{"compound": "RuW2Se4", "space_group": "P-1", "method": "r2SCAN shifted to the HSE06 gap", "RI (long-wavelength limit)": 3.76, "electronic contribution to the dielectric constant": 14.2, "real refractive index (589 nm)": 3.99, "optical anisotropy Δn in the long-wavelength limit": 0.239, "birefringence (λ = 589 nm)": 1.419, "photon energy hν at the 1 per micron onset of direct absorption [eV]": 1.10}
{"compound": "RbPbGaSe3", "space_group": "Cmcm", "method": "r2SCAN+rVV10", "E_above_hull [meV per atom]": 74, "atomisation energy per atom [eV per atom]": 3.43, "crystal density [g/cc]": 5.39, "DFT+SOC formation energy [eV per atom]": -0.875}
{"compound": "Rb₂VSe₅", "space_group": "C2", "method": "HSE", "calculated band gap [eV]": 1.38}
{"compound": "NbMn₄Ir", "space_group": "F4̄3m", "method": "r²SCAN", "atomic volume [Å^3/atom]": 13.8}
{"compound": "Na₂FeAtO₆", "space_group": "P2₁/c", "method": "r2SCAN+U", "Fe 3d PDOS per atom integrated over occupied states": 5.6, "VBM-referenced center of mass of the occupied Fe 3d partial DOS [eV]": -5.65, "At 6p PDOS per atom integrated over occupied states": 1.5, "VBM-referenced center of mass of the occupied At 6p partial DOS [eV]": -5.79, "O 2p PDOS per atom integrated over occupied states": 5.0, "VBM-referenced center of mass of the occupied O 2p partial DOS [eV]": -2.10}
{"compound": "Al₂MoO₆", "space_group": "P4₂/mnm", "system": "oxygen vacancy, on the 8j site with fractional coordinates 0.3, 0.3, 0.33", "method": "r2SCAN with HSE06 band edges", "remark": "further charges may be stable", "number of unpaired electrons in the +2 charge state": 0.00, "number of unpaired electrons in the +1 charge state": 1}
{"compound": "Cs2CaMnF6", "space_group": "Fm-3m", "method": "r2SCAN+U", "Cs 5p PDOS per atom integrated over occupied states": 5.9, "VBM-referenced center of mass of the occupied Cs 5p partial DOS [eV]": -6.82, "Mn 3d PDOS per atom integrated over occupied states": 5.1, "VBM-referenced center of mass of the occupied Mn 3d partial DOS [eV]": -1.59, "F 2p PDOS per atom integrated over occupied states": 5.8, "VBM-referenced center of mass of the occupied F 2p partial DOS [eV]": -3.49}
{"compound": "CsTmMnCl₆", "space_group": "P312", "method": "r2SCAN+U+rVV10 shifted to the HSE06 gap", "RI (long-wavelength limit)": 1.64, "electronic contribution to the dielectric constant": 2.70, "real refractive index (589 nm)": 1.67, "optical anisotropy Δn in the long-wavelength limit": 0.004, "birefringence (λ = 589 nm)": 0.005, "constringence": 43}
{"compound": "PtNi₃Al₆(112̄0) surface", "space_group": "P3m1", "system": "6.1 Å thick", "method": "HSE", "remark": "doubtful: it includes the strain energy of another functional's geometry", "surface energy γ [J m-2]": 1.76}
{"compound": "SbAsO₃", "space_group": "P2₁/c", "system": "2D form, 1-layer-thick film", "method": "HSE06+D3", "energy of cleavage [J m-2]": 0.23}
{"compound": "CsSm(CO₃)₂", "space_group": "C2/c", "system": "samarium interstitial, in the growth regime where the defect forms most readily", "method": "r2SCAN with HSE06 band edges", "remark": "further charges may be stable", "formation energy E_f of the defect with charge +3 for a Fermi level at the top of the valence band [eV]": -4.11, "formation energy E_f of the defect with charge +2 for a Fermi level at the top of the valence band [eV]": -0.62, "formation energy E_f of the defect with charge +1 for a Fermi level at the top of the valence band [eV]": 2.83}
{"compound": "angelellite (Fe₄O₃(AsO₄)₂)", "space_group": "P1̄", "method": "r2SCAN+U shifted to the HSE06 gap", "photon energy hν at the 1 per micron onset of direct absorption [eV]": 3.45, "calculated optical absorption onset relative to Eg [eV]": 0.05, "photon energy hν at the 10 per micron onset of direct absorption [eV]": 3.66, "direct absorption coefficient at 589 nm [per μm]": 0.00, "ideal solar conversion efficiency of a 0.5 micron thick PV cell without phonon-assisted absorption [%]": 1.5}
{"compound": "Ti₂VAg", "space_group": "P4/mmm", "method": "r²SCAN", "remark": "metallic, and in good metals electrons carry most of the heat", "K/G": 3.23, "longitudinal sound velocity [km/s]": 4.99, "shear wave velocity [km/s]": 2.34, "average elastic wave velocity vm [km/s]": 2.63, "Debye temp. [K]": 308, "κph,min [W/(m K)]": 0.83}
{"compound": "BaV₂(P₂O₇)₂", "space_group": "P1̄", "method": "r2SCAN+U and HSE06", "strongest infrared line wavenumber [cm^-1]": 1069, "IIR of the strongest band [km/mol]": 2813, "total IR intensity [km/mol]": 18949, "highest longitudinal-optic (LO) polar mode frequency [cm^-1]": 1280}
{"compound": "BaYCuFeO₅", "space_group": "P4mm", "method": "r2SCAN+U", "vib. free energy (50 K) [meV per atom]": 55, "vib. free energy (100 K) [meV per atom]": 53, "vib. free energy (200 K) [meV per atom]": 42, "vib. free energy (298 K) [meV per atom]": 23, "vib. free energy (600 K) [meV per atom]": -75, "vib. free energy (1000 K) [meV per atom]": -261}
{"compound": "Fr3Sb", "space_group": "Fm-3m", "method": "r2SCAN+rVV10", "formation energy per atom [eV per atom]": -0.49}
{"compound": "zinc-blende ZnS", "space_group": "F4̄3m", "system": "pair made of chlorine at the sulfur position and the sulfur vacancy", "method": "HSE", "pair binding energy ((Cl_S-V_S)³⁺ formed from Cl_S⁺ + V_S²⁺, energy cost of separating the pair) [eV]": -0.85, "pair binding energy ((Cl_S-V_S)⁺ formed from Cl_S⁺ + V_S⁰, energy cost of separating the pair) [eV]": 0.20}
{"compound": "La₄Rh₂Au₅", "space_group": "P2/m", "method": "r²SCAN", "ε2 at 3 eV excluding the intraband (Drude) term": 12, "ε2 at 5 eV excluding the intraband (Drude) term": 7.1}
{"compound": "amorphous As40Ge25Se35", "method": "r2SCAN+rVV10", "remark": "a learned potential made the glass; this method failed its lab check; its conductivities tend to be low", "Allen–Feldman thermal conductivity κAF at T = 100 K [W/(m K)]": 0.156, "Allen–Feldman thermal conductivity κAF at T = 150 K [W/(m K)]": 0.167, "Allen–Feldman thermal conductivity κAF at T = 200 K [W/(m K)]": 0.171, "Allen–Feldman thermal conductivity κAF at T = 250 K [W/(m K)]": 0.174, "Allen–Feldman thermal conductivity κAF at T = 400 K [W/(m K)]": 0.176, "Allen–Feldman thermal conductivity κAF at T = 500 K [W/(m K)]": 0.177}
{"compound": "Sr₂Ir₃As₄", "space_group": "Fmmm", "method": "r²SCAN", "perceptual lightness L*": 72, "CIELAB red-green coordinate a*": 0.00, "b*": -3, "colour coordinate C* (CIELAB)": 3}
{"compound": "Ga₂SbP", "space_group": "P4̄m2", "method": "r2SCAN+rVV10", "average self-force constant of Ga [N/m]": 146, "average self-force constant of Sb [N/m]": 182, "average self-force constant of P [N/m]": 165}
{"compound": "Na₄AgPu₃S₈", "space_group": "R3̄m", "method": "r²SCAN", "total magnetic moment per atom [μB per atom]": 0.81}
{"compound": "CsSi(P2O7)F", "space_group": "P21", "method": "r²SCAN", "E_above_hull [meV per atom]": 0.0, "atomisation energy per atom [eV per atom]": 5.39, "crystal density [g/cc]": 3.36}
{"compound": "BaGd₂NiO₅", "space_group": "Immm", "system": "absolute temperature 300 K", "method": "r2SCAN+U", "grain-interior phonon thermal conductivity parallel to a at 100 nm grain size [W/(m K)]": 3.1, "lattice thermal conductivity κL of an individual 100 nm crystallite along the b axis [W/(m K)]": 2.4, "single-grain lattice thermal conductivity κl (c axis, 100 nm grain) [W/(m K)]": 1.8}
{"compound": "BaSi₄O₉", "space_group": "C2", "method": "mBJ", "calculated Eg^dir [eV]": 6.775}
{"compound": "AgAuCl₄ (silver tetrachloroaurate)", "space_group": "C2/c", "method": "r2SCAN+rVV10", "elastic constant C44 [GPa]": 10.8, "elastic constant C55 [GPa]": 9.4, "elastic constant C66 [GPa]": 5.0, "elastic constant C15 [GPa]": -5.3, "elastic constant C25 [GPa]": 1.3, "elastic constant C35 [GPa]": -4.6}
{"compound": "Rb2HgB9Se9", "space_group": "P-1", "method": "r²SCAN", "shear elastic modulus [GPa]": 4.5, "Young modulus [GPa]": 12.1, "Poisson coefficient": 0.34, "crystal density [g/cc]": 3.81, "bulk modulus −V(∂P/∂V) [GPa]": 10.4, "universal elastic anisotropy index": 3.6}
{"compound": "Hf₂SnS₄Se₂", "space_group": "P3m1", "method": "vdW-DF-C09", "remark": "doubtful: it includes the strain energy of another functional's geometry", "formation energy per atom [eV per atom]": -1.31}
{"compound": "Mg₂Cd₂SeS₃", "space_group": "R3m", "system": "temperature: 300", "method": "r²SCAN", "κL along the highest-κ direction at 300 K (r2SCAN, BTE) [W/(m K)]": 8.25, "isotopically pure average lattice thermal conductivity at 300 K (r2SCAN, BTE) [W/(m K)]": 6.91, "four-phonon contribution to the total scattering rate of heat-carrying phonons at 300 K (BTE, r2SCAN) [%]": 23.0, "κ-weighted median phonon MFP (r2SCAN, BTE, 300 K) [nm]": 32.5, "aa component of the lattice thermal conductivity tensor at 300 K (BTE with r2SCAN force constants) [W/(m K)]": 8.25, "b-axis lattice thermal conductivity at 300 K from the Boltzmann transport equation with r2SCAN [W/(m K)]": 8.25}
{"compound": "HfPt₂Cu", "space_group": "I4/mmm", "method": "r²SCAN", "ε2 at 0.5 eV excluding the intraband (Drude) term": 1.3, "ε2 at 0.75 eV excluding the intraband (Drude) term": 2.5, "ε2 at 1 eV excluding the intraband (Drude) term": 4.0, "ε2 at 1.25 eV excluding the intraband (Drude) term": 18, "ε2 at 1.5 eV excluding the intraband (Drude) term": 25, "ε2 at 2 eV excluding the intraband (Drude) term": 21}
{"compound": "alpha-Mn-type Sc₅Re₂₄", "method": "r²SCAN", "partial DOS of Sc 3d states at EF per eV and Sc atom": 0.26, "partial DOS of Re 5d states at EF per eV and Re atom": 0.43}
{"compound": "In₃GaP₂As₂", "space_group": "R3m", "system": "antimony at the phosphorus position (site 1 of 4), substituted fraction x = 1/12", "method": "SCAN+rVV10", "remark": "doubtful: it includes the strain energy of another functional's geometry", "ΔE_sub [eV]": 0.66}